compound & symmetry & case & functional & remark & formation energy [eV] \\
\hline
AlIn$_3$P$_3$As & Cm & neutral As vacancy (V$_{\mathrm{As}}$) (site 2 of 2), 32-atom supercell, referenced to the pure elements & PBEsol+D3(BJ) & doubtful: it includes the strain energy of another functional's geometry & 3.2 \\
Ni$_6$Pt$_2$LaCaB$_2$ & P6/mmm & neutral antisite Ca on the Pt sublattice (Ca$_{\mathrm{Pt}}$), 36-atom supercell, referenced to the pure elements & PBEsol & - & 0.9 \\
Ag2SnSe2S & Cmc21 & neutral Sn vacancy, Sn-rich & r2SCAN+rVV10 & - & 2.6 \\
In$_6$P$_2$AsSb$_3$ & Pmm2 & neutral In vacancy (V$_{\mathrm{In}}$) (site 1 of 6), 24-atom supercell, referenced to the pure elements & LDA & doubtful: it includes the strain energy of another functional's geometry & 4.1 \\
Ga$_3$Ni$_2$Ca$_3$ & P$\bar{1}$ & neutral Ca vacancy (V$_{\mathrm{Ca}}$) (14-fold site), 32-atom supercell, referenced to the pure elements & PBEsol & - & 2.3 \\
K2Pb2AsSb & P3m1 & neutral Sb interstitial, 24-atom cell, from the pure elements & PBEsol & - & 1.5 \\
AuBi2Te & R-3m & neutral Te vacancy, 28-atom cell, from the pure elements & vdW-DF & doubtful: it includes the strain energy of another functional's geometry & -0.1 \\
Sr4Nb2O9 & P63/m & neutral O vacancy, site 6h at 0.45 0.04 0.25, O-rich & r2SCAN & - & 5.8 \\
Y3MnSi5 & P-62m & neutral Mn vacancy, Mn-rich & r2SCAN & - & 0.6 \\
BiBa$_4$Se$_2$ & I4$_1$/amd & neutral Se vacancy (V$_{\mathrm{Se}}$), 28-atom supercell, referenced to the pure elements & AM05 & doubtful: it includes the strain energy of another functional's geometry & 5.0 \\
Sc$_4$AsSb$_2$Bi & P2/m & neutral Sb vacancy (V$_{\mathrm{Sb}}$) (site 2 of 2), 32-atom supercell, referenced to the pure elements & HSE06 & doubtful: it includes the strain energy of another functional's geometry & 3.1 \\
AlCd$_2$Pt$_5$Si$_7$ & R3m & neutral Cd vacancy (V$_{\mathrm{Cd}}$), Cd-rich growth conditions & r2SCAN & - & 1.0 \\
Al$_2$Sr$_3$As$_4$ & C2/c & neutral As vacancy (V$_{\mathrm{As}}$), Wyckoff position 8f (0.16, 0.08, 0.57), in the As-rich limit & r2SCAN+rVV10 & - & 3.6 \\
Mo$_3$Sr$_4$O$_{10}$ & I4/mmm & neutral O vacancy (V$_{\mathrm{O}}$), O-rich growth conditions & r2SCAN & - & 5.6 \\
Fe$_4$BaO$_7$ & P6$_3$/m & neutral O vacancy (V$_{\mathrm{O}}$), under O-rich growth conditions, 2a site at x = 0, y = 0, z = 0.25 & r2SCAN+U & - & 3.9 \\
rock-salt YTe & - & neutral Y vacancy (V$_{\mathrm{Y}}$), Y-rich growth conditions & r2SCAN+rVV10 & - & 0.2 \\
Sc3Sb2Te & P63/mmc & neutral Te interstitial, 48-atom cell, from the pure elements & PBEsol & - & 3.6 \\
Ho$_4$DySm$_3$ & Pmn2$_1$ & neutral Ho vacancy (V$_{\mathrm{Ho}}$), 4b position, fractional coordinates (0.25, 0.62, 0.34), holmium-rich conditions & r2SCAN & - & 2.1 \\
CuSrP$_2$O$_7$ & P2$_1$/c & neutral P vacancy (V$_{\mathrm{P}}$), Wyckoff position 4e at (0.33, 0.19, 0.01), P-rich limit & r2SCAN & - & 11.5 \\
Y4SnPTe2 & P2/m & neutral Sn vacancy, 32-atom cell, from the pure elements & HSE06 & doubtful: it includes the strain energy of another functional's geometry & 2.5 \\
Al3PAsSb & C2221 & neutral Sb-on-P antisite, 24-atom cell, from the pure elements & r2SCAN & - & 1.3 \\
CdIn4As4Se & R3m & neutral Cd vacancy, Cd-rich & r2SCAN+rVV10 & - & 2.4 \\
AlLuMgO$_4$ & R3m & neutral O vacancy (V$_{\mathrm{O}}$) (next to 1 Al), 28-atom supercell, referenced to the pure elements & PBEsol+D3(BJ) & doubtful: it includes the strain energy of another functional's geometry & 6.8 \\
Al$_3$Ta$_4$ & P6/mmm & neutral Ta vacancy (V$_{\mathrm{Ta}}$) (15-fold site), 28-atom simulation cell, Al-rich chemical potentials & PBEsol & - & 2.7 \\